Simulation summary

Within HSE06 + spin-orbit coupling, electrons in RbCa2Nb3O10 (space group P4/mmm) is found to have a thermopower S with 1e+18 carriers/cm³ at 300 K of -431 μV/K, a thermopower S with 1e+19 carriers/cm³ at 300 K of -233 μV/K, a thermopower S with 1e+20 carriers/cm³ at 300 K of -59 μV/K and a thermopower S with 1e+21 carriers/cm³ at 300 K of -21 μV/K.

Within r2SCAN meta-GGA, Y2V2Ge2C (space group I4/mmm) is found to have a heat of formation of -0.80 eV/atom.

Na2RhF8 (space group C2/m, no. 12) was studied in r2SCAN shifted to the HSE06 gap, where its principal refractive index at 589 nm (4° from b) equals 1.69, its refractive index at 589 nm in a direction 21° from the a axis equals 1.80 and its principal index of refraction at λ = 589 nm with vibration direction 44° from c equals 1.90.

Within AMSET without the carriers' screening of phonons (r2SCAN's bands fitted to HSE06's, with spin-orbit coupling), LiYSnTe3 (space group Imm2, no. 44) (temperature: 600, bands: hse06, carriers: holes, doping: 19) is found to have a polar optical phonon (POP) fraction of intrinsic hole scattering at 600 K of 96 %, a 1/τ_POP (holes, pure crystal, 600 K) of 180.1 per ps and an AMSET-predicted Seebeck coefficient α at nh = 10¹⁹ cm⁻³ and T = 600 K of 382 μV/K.

Within r2SCAN meta-GGA, Ca2PF (space group R-3m, no. 166) is found to have a theoretical density of 2.59 g/cm^3, an E_hull (compound itself excluded from the hull) of 214 meV atom⁻¹ and a cohesive energy per atom of 4.32 eV/atom.

Y2PdPt (space group P4/mmm, no. 123) was studied in r2SCAN meta-GGA, where its N(EF) including spin-orbit coupling equals 0.54 per eV per atom.

Within r2SCAN meta-GGA, β-Ga2O3(100) contacted by IrTe2 is found to have an areal energy density of the interface of 1.07 J/m².

Within r2SCAN+D3, GdAgGe (space group P-62m, no. 189) is found to have a heat of formation of -0.70 eV/atom.

Cs2Pd3Se4 (space group Fmmm, no. 69) was studied in r2SCAN+rVV10 shifted to the HSE06 gap, where its refractive index along the a axis at 589 nm equals 3.04, its refractive index n along [010] at λ = 589 nm equals 3.11 and its index of refraction for c-polarized light (589 nm) equals 3.74.

Within r2SCAN meta-GGA, Ag3Mg2PtO6 (space group C2/m, no. 12) is found to have an rms vibrational amplitude of Pt in the a direction at 298 K of 0.061 Å, an rms displacement of Pt along the b axis at 298 K of 0.060 Å, a r.m.s. amplitude of thermal vibration of Pt along the c-axis at T = 298 K of 0.057 Å, an rms vibrational amplitude of O in the a direction at 298 K of 0.081 Å, an rms displacement of O along the b axis at 298 K of 0.080 Å and a r.m.s. amplitude of thermal vibration of O along the c-axis at T = 298 K of 0.072 Å.

Zn3Se2Cl2 (space group P-4m2, no. 115) was studied in a calculation of effective masses (r2SCAN on HSE06's structure, without spin-orbit coupling), where its splitting between the top two valence bands at the VBM equals 0.00 eV.

Within r2SCAN meta-GGA, Y3MgIr2PtZn2 (space group Amm2) is found to have a calculated energy gap of 0.00 eV.

NiRe2O8 (space group C2/m, no. 12) was studied in r2SCAN+U+rVV10 shifted to the HSE06 gap, where its energy at which direct absorption first reaches 1 per micrometre equals 4.97 eV, its calculated offset of the absorption onset above the band gap equals 0.28 eV, its energy at which direct absorption first reaches 10 per micrometre equals 5.20 eV, its direct-transition absorption coefficient α(589 nm) equals 0.00 per μm and its ideal solar cell efficiency η (thickness L = 0.5 μm, direct absorption) equals 0.0 %.

Ga2Sc3InN6 (space group P1, no. 1) was studied in SOGGA11, where its conduction-band effective mass equals 0.34 m_0.

Within HSE06 hybrid DFT, Gd3(SeO3)4F (space group P63mc, no. 186) is found to have a calculated energy gap of 5.55 eV.

P63mc MoN(10-10) on P-6m2 MoC(10-10) was studied in r2SCAN+rVV10, where its work per unit area to separate the interface into two free surfaces equals 4.08 J/m² and its closest atomic contact across the interface equals 2.03 Å.

YNb2Mn9 (space group C2/m, no. 12) was studied in r2SCAN meta-GGA, where its yttrium 4d density of states at the Fermi energy per eV per yttrium atom equals 0.46, its niobium 4d density of states at the Fermi energy per eV per niobium atom equals 0.63 and its manganese 3d density of states at the Fermi energy per eV per manganese atom equals 0.34.

LiNd2O3H(010) surface (space group Immm, no. 71) (5.5 Å film) was studied in DFT (PBEsol), where its height difference between the highest and lowest nuclei in the film equals 4.261 Å and its smallest interatomic separation equals 1.713 Å.

A Zn self-interstitial (Zn_i) in ZnRhF5 (space group C2/c, no. 15) was studied in r2SCAN with HSE06 band edges (remark: further charges may be stable), where its N_unpaired (q = +2) equals 0.00 and its N_unpaired (q = +1) equals 1.

antiperovskite Ba3SnO was studied in DFT (PBEsol), where its heat of formation equals -1.51 eV/atom.

Within r2SCAN meta-GGA, WRu3 (space group P-6m2, no. 187) is found to have a calculated energy gap of 0.00 eV.

chalcopyrite NaPN2 (space group I-42d, no. 122) was studied in r2SCAN meta-GGA, where its r.m.s. amplitude of thermal vibration of Na along the c-axis at T = 298 K equals 0.136 Å, its rms thermal displacement of Na atoms normal to the c axis at 298 K equals 0.086 Å, its r.m.s. amplitude of thermal vibration of P along the c-axis at T = 298 K equals 0.055 Å, its rms thermal displacement of P atoms normal to the c axis at 298 K equals 0.053 Å, its r.m.s. amplitude of thermal vibration of N along the c-axis at T = 298 K equals 0.080 Å and its rms thermal displacement of N atoms normal to the c axis at 298 K equals 0.067 Å.

Within r2SCAN meta-GGA, BaSiTeO6 (space group P312, no. 149) (at 600 K) is found to have a median vg of heat-carrying phonons along the κ_max direction of 2.2 km s⁻¹ and a median phonon scattering time for heat-carrying modes in the direction of best heat conduction of 4.2 ps.

Interstitial As in InAsS3 (space group Cmc21) (in the growth that favours it most) was studied in r2SCAN+rVV10 with HSE06 band edges (remark: further charges may be stable), where its formation energy in the +3 charge state with the Fermi level at the valence band maximum equals -0.87 eV, its formation energy in the +2 charge state with the Fermi level at the valence band maximum equals 0.22 eV, its formation energy in the +1 charge state with the Fermi level at the valence band maximum equals 0.66 eV, its formation energy in the 0 charge state with the Fermi level at the valence band maximum equals 1.81 eV and its formation energy in the -1 charge state with the Fermi level at the valence band maximum equals 2.72 eV.